Computed values

CdZn2GeAs2S2 [I-4m2]
functional: r²SCAN
calculated E_gap: 0.80 eV

EuBr2·6H2O [P321, No. 150]
functional: HSE06
calculated E_gap: 2.41 eV

Sc2MgAl [P4/mmm]
functional: r²SCAN
calculated E_gap: 0.00 eV

InAlPAs [Cm, No. 8]
functional: GW (G0W0 from r2SCAN)
calculated E_gap: 1.98 eV